{"formula": "BaPt2Ge", "sg": "Pnma", "xc": "r2SCAN", "unscreened Drude plasma energy [eV]": 2.59, "minimum unscreened plasma energy over polarizations [eV]": 1.89, "lowest plasmon energy [eV]": 12.01, "plasmonic quality factor −ε_1/ε_2 at 633 nm": 0.02, "solar absorptance of an opaque sample [%]": 46, "visible light transmission (VLT) through a 10 nm film [%]": 26}
{"formula": "TiZrN", "sg": "C2/m", "xc": "r2SCAN", "unscreened Drude plasma energy [eV]": 2.99, "minimum unscreened plasma energy over polarizations [eV]": 2.39, "lowest plasmon energy [eV]": 15.26, "solar absorptance of an opaque sample [%]": 49, "visible light transmission (VLT) through a 10 nm film [%]": 28, "energy width ΔE of the hyperbolic window [eV]": 0.00}
{"formula": "Ag4Ca3Sr", "sg": "Pmm2", "xc": "r2SCAN", "unscreened Drude plasma energy [eV]": 4.29, "minimum unscreened plasma energy over polarizations [eV]": 3.74, "lowest plasmon energy [eV]": 8.21, "plasmonic quality factor −ε_1/ε_2 at 633 nm": 1.1, "solar absorptance of an opaque sample [%]": 30, "visible light transmission (VLT) through a 10 nm film [%]": 44}
{"formula": "FeNi2", "sg": "Immm", "xc": "r2SCAN", "unscreened Drude plasma energy [eV]": 6.56, "minimum unscreened plasma energy over polarizations [eV]": 6.18, "lowest plasmon energy [eV]": 11.55, "plasmonic quality factor −ε_1/ε_2 at 633 nm": 0.29, "solar absorptance of an opaque sample [%]": 33, "visible light transmission (VLT) through a 10 nm film [%]": 16}
{"formula": "Sr2MgAu3Ga4", "sg": "P-4m2", "xc": "r2SCAN", "unscreened Drude plasma energy [eV]": 5.29, "minimum unscreened plasma energy over polarizations [eV]": 4.36, "lowest plasmon energy [eV]": 12.45, "plasmonic quality factor −ε_1/ε_2 at 633 nm": 0.51, "solar absorptance of an opaque sample [%]": 33, "visible light transmission (VLT) through a 10 nm film [%]": 32}
{"formula": "LaScAgIn", "sg": "F-43m", "xc": "r2SCAN", "unscreened Drude plasma energy [eV]": 2.43, "lowest plasmon energy [eV]": 11.62, "solar absorptance of an opaque sample [%]": 47, "visible light transmission (VLT) through a 10 nm film [%]": 34, "average imaginary part of the interband relative permittivity (800–2500 nm)": 36}
{"formula": "SnCu2Zr2SiAs2", "sg": "P-4m2", "xc": "r2SCAN", "unscreened Drude plasma energy [eV]": 2.80, "minimum unscreened plasma energy over polarizations [eV]": 1.84, "lowest plasmon energy [eV]": 17.47, "solar absorptance of an opaque sample [%]": 48, "visible light transmission (VLT) through a 10 nm film [%]": 22, "energy width ΔE of the hyperbolic window [eV]": 0.00}
{"formula": "Ni2YLaSi2", "sg": "P-3m1", "xc": "r2SCAN", "unscreened Drude plasma energy [eV]": 4.46, "minimum unscreened plasma energy over polarizations [eV]": 2.81, "lowest plasmon energy [eV]": 14.39, "plasmonic quality factor −ε_1/ε_2 at 633 nm": 0.51, "solar absorptance of an opaque sample [%]": 39, "visible light transmission (VLT) through a 10 nm film [%]": 41}
{"formula": "Zn5PdTi4", "sg": "P4/mmm", "xc": "r2SCAN", "unscreened Drude plasma energy [eV]": 2.27, "minimum unscreened plasma energy over polarizations [eV]": 1.20, "lowest plasmon energy [eV]": 14.37, "plasmonic quality factor −ε_1/ε_2 at 633 nm": 0.11, "solar absorptance of an opaque sample [%]": 43, "visible light transmission (VLT) through a 10 nm film [%]": 25}
{"formula": "Ga2CaBa", "sg": "Cmcm", "xc": "r2SCAN", "unscreened Drude plasma energy [eV]": 1.55, "minimum unscreened plasma energy over polarizations [eV]": 1.05, "lowest plasmon energy [eV]": 9.87, "solar absorptance of an opaque sample [%]": 51, "visible light transmission (VLT) through a 10 nm film [%]": 26, "energy width ΔE of the hyperbolic window [eV]": 0.00}
{"formula": "Hf5Zn", "sg": "P4/mmm", "xc": "r2SCAN", "unscreened Drude plasma energy [eV]": 4.14, "minimum unscreened plasma energy over polarizations [eV]": 2.91, "lowest plasmon energy [eV]": 16.51, "plasmonic quality factor −ε_1/ε_2 at 633 nm": 0.05, "solar absorptance of an opaque sample [%]": 42, "visible light transmission (VLT) through a 10 nm film [%]": 26}
{"formula": "Sn6NiCo", "sg": "C2/m", "xc": "r2SCAN", "unscreened Drude plasma energy [eV]": 3.77, "minimum unscreened plasma energy over polarizations [eV]": 3.66, "lowest plasmon energy [eV]": 14.22, "plasmonic quality factor −ε_1/ε_2 at 633 nm": 0.32, "solar absorptance of an opaque sample [%]": 33, "visible light transmission (VLT) through a 10 nm film [%]": 17}